crystal	symmetry	case	method	remark	result	lab value
SrBi2O4	C2/m	+2% uniaxial strain along [001]	r2SCAN+D3(BJ)	-	min. optical phonon freq. at Γ (imag. as negative) 34.39 1/cm	-
monoclinic TeSe	#12	-	r2SCAN+rVV10	-	average volume per atom 27 Å^3/atom	-
orthorhombic Rb4AuI3	#65	-	HSE06	-	computed band gap 3.8 eV	-
tetragonal MgCdSn2Sb4	#82	-	rSCAN	doubtful: it includes the strain energy of another functional's geometry	formation energy -0.2 eV/atom	-
triclinic Tl2(IO3)3	#2	-	r2SCAN	-	elastic modulus c11 52.5 GPa; elastic modulus c12 18.4 GPa; elastic modulus c13 22.8 GPa; elastic modulus c22 53.7 GPa; elastic modulus c23 16.4 GPa; elastic modulus c33 52.8 GPa	-
tetragonal V2CoIr2CuAl2	#115	-	r2SCAN	-	ħω_p 2.00 eV; root-mean-square Fermi velocity 2.62 ×10⁵ m/s; ρλ 37.9 ×10⁻¹⁶ Ω m²; lowest free-carrier plasma energy 1.84 eV; largest principal plasma frequency 2.07 eV; product of resistivity and electron mean free path along the most favourable axis 34.9 ×10⁻¹⁶ Ω m²	-
K2Nd2IrO7	R-3c	-	HSE06	-	optical dielectric constant 4.49; refractive index (RI) 2.12; birefringence 0.143; sub-bandgap reflectance 0.129; high-frequency polarizability α_∞ 22.7 Å³ per formula unit	-
tetragonal SrZn2Si2	#139	-	r2SCAN	-	bare Drude plasma energy 4.11 eV; minimum unscreened ħω_p over polarizations 3.33 eV; lowest volume plasmon energy E_p 13.82 eV; α_s (opaque sample) 50 %; light transmittance τ_v of a 10 nm layer 20 %; spectral extent of optical hyperbolicity 0.00 eV	-
hexagonal PrBr3(10-10) with a TiO2(101) [P4_2/mnm] overlayer	-	-	r2SCAN+rVV10 with HSE06 band edges	4f levels left out	hole barrier from the film into the substrate -0.0577 eV; electron barrier from the substrate into the film -0.993 eV	-
nowackiite (Cu6Zn3As4S12)	-	(01-12) facet, terminated by AsS over AsS and Cu	r2SCAN	-	work function 5.2 eV	-
monoclinic Nd(SO4)Cl	#14	-	r2SCAN	-	electron effective mass 1.50 m_0	-
hexagonal Mg3AlO2	#194	-	r2SCAN	-	formation energy -1.9 eV/atom	-
CdZn2S3	I-4m2	+1.5% biaxial strain in the (001) plane	mBJ	-	computed band gap 3.2 eV	-
orthorhombic KCeZnTe3	#63	-	r2SCAN+rVV10 shifted to the HSE06 gap	-	real part of the refractive index for E ∥ a at 589 nm 2.61; refractive index for 589 nm light polarised parallel to the b-axis 2.46; refractive index along the c axis at 589 nm 2.61	-
tetragonal La2AuGa7	#115	-	r2SCAN	-	L* value 83; colour parameter a* 0.00; CIELAB b* 1; chroma C* 1	-
trigonal NaCdVCl6	#163	-	HSE06	-	magnitude of the largest V magnetic moment within atomic spheres 1.76 μB	-
Ca2S3O3	C2	-	PBEsol	doubtful	one-third of the trace of the high-frequency dielectric tensor 6.289; mean long-wavelength refractive index 2.508	-
cubic GaSb(110) on rhombohedral GeTe(11-20), fit 2	-	-	r2SCAN+rVV10	-	interfacial work of separation 0.608 J/m²; minimum distance across the interface d_min 2.48 angstrom; dipole potential step across the interface -0.237 eV	-
cubic ScPtZn2	#225	-	the RPA on the bulk modulus (on r2SCAN's orbitals)	-	B_0 (RPA) 143 GPa	-
RbKH2S2O6	P1	-	PBEsol	-	electron effective mass 1.38 m_0	-
tetragonal Ba2Pt4ZnGa3	#115	-	r2SCAN	-	real part of the dielectric constant at a wavelength of 633 nm -6.6; imaginary permittivity ε″ at 633 nm 16	-
CdMnOS	Pmmn	spins up-up-down-down	OFR2	-	density of states N(E) averaged over approximately E_F ± 0.4 eV 0.376 states/eV per atom; largest atomic spin magnetic moment 3.956 μB; energy difference ΔE with respect to the FM-initialised solution 11.76 meV per Mn atom	-
NaBa2Cu3S5	C2/m	-	r2SCAN	-	formation energy -1.2 eV/atom	-
B1 NaF	-	-	r2SCAN	-	distance to the convex hull 0.0 meV atom⁻¹; cohesive energy 3.93 eV/atom; density ρ 2.88 g/cm^3	cohesive energy 761 kJ/mol (heats of formation), density 2.8021 g/cm³ (villiaumite, X-ray)
Cr(110)/VC(001) (rock salt structure)	-	-	r2SCAN+rVV10	-	interfacial work of separation 3.40 J/m²; work of adhesion (capped at twice the metal surface energy) 3.40 J/m²; contact angle 85.1 degrees; interface spacing 1.52 angstrom	-
In2ZnTe2	P21/m	-	LDA	doubtful: it includes the strain energy of another functional's geometry	formation energy -0.1 eV/atom	-
triclinic Ba2Mn(AsO4)2	#2	-	r2SCAN+U	-	mean local plus induced spin moment per Mn atom 5 μB	-
rhombohedral AgNiAlCl6	#146	-	HSE06	-	computed band gap 3.7 eV	-
NiCoTe2	Ibam	-	r2SCAN+rVV10	metallic, and in good metals electrons carry most of the heat	B/G ratio 1.54; speed of longitudinal sound waves 3.05 km s⁻¹; transverse elastic wave velocity v_t 1.80 km s⁻¹; average speed of sound 1.99 km s⁻¹; Debye temperature (Θ_D) 213 K; minimum lattice contribution to the thermal conductivity 0.48 W/m-K	-
In2PdClBr3	Amm2	-	BLYP	-	electron effective mass 0.91 m_0	-
TiIrPdGa	I-4m2	-	r2SCAN	-	average volume per atom 14 Å^3/atom	-
monoclinic BaPt4As6	#15	-	r2SCAN	-	average volume per atom 20 Å^3/atom	-